We ran DFT-r2SCAN on BaCa2Zn2Ge2 (space group R-3m) and found that its shear modulus is 25.0 GPa, its Young's modulus is 62.0 GPa, its Poisson ratio is 0.24, its density is 4.68 g/cm³, its hydrostatic bulk modulus is 39.2 GPa and its universal anisotropy index is 1.8.
When ScHf2CuAu2Zn3 (space group Amm2) is calculated with DFT-r2SCAN, the shear modulus is 39.2 GPa, the Young's modulus is 107 GPa, the Poisson ratio is 0.36, the density is 11.3 g/cm³, the hydrostatic bulk modulus is 127 GPa and the universal anisotropy index is 7.4.